{"formula": "strontium lanthanum indium oxide (SrLaInO₄)", "sg": "Pca2₁, #29", "xc": "r2SCAN", "magnitude of C_Q(La) [MHz]": 71.3, "highest pure quadrupole resonance frequency of lanthanum [MHz]": 14.4, "V_zz at the In nucleus [×10²¹ V/m²]": 3.95, "electric field gradient asymmetry η at the indium nucleus": 0.10, "magnitude of C_Q(In) [MHz]": 73.7, "highest pure quadrupole resonance frequency of indium [MHz]": 12.3}
{"formula": "La2Y2GePTe2", "sg": "Cmm2", "case": "2 + 2 superlattice", "xc": "HSE06", "volume [Å^3/atom]": 29}
{"formula": "(1̄13)-oriented Ca₄GeN₄ surface", "sg": "P1̄, #2", "case": "CaN termination above Ca₃GeN₃, from the bulk band edges", "xc": "HSE06", "conduction band minimum below the vacuum level [eV]": 1.2}
{"formula": "zirconium manganese iridium germanide (ZrMnIrGe)", "sg": "F4̄3m, #216", "xc": "MACE-MPA-0+D3(BJ) (machine-learned potential)", "E_form [eV/atom]": -0.4}
{"formula": "La8Ir4Au", "sg": "R-3m", "xc": "r2SCAN", "volume-normalized absorption cross section of a small nanosphere in water (400–700 nm) [μm²/μm³]": 20, "volume-normalized absorption cross section of a small nanosphere in water (700–1350 nm) [μm²/μm³]": 6.9}
{"formula": "ZnIrAsO₆", "sg": "P3̄1c, #163", "case": "at 300 K", "xc": "r2SCAN", "100 × F_cubic/F_harmonic at classical thermal displacements": 12, "4ph percentage of the scattering rate of heat-carrying modes": 10, "100 × κ_C/(κ_P + κ_C)": 4}
{"formula": "PbFe₃(CO₃)₄", "sg": "C2, #5", "xc": "HSE06", "theoretical minimum direct band gap [eV]": 3.67, "theoretical fundamental gap including spin–orbit effects [eV]": 3.45}
{"formula": "Ce2PuO4Se", "sg": "P4/mmm", "xc": "r2SCAN+U", "energy above the convex hull [meV atom⁻¹]": 5, "crystallographic density D_x [g cm⁻³]": 8.02}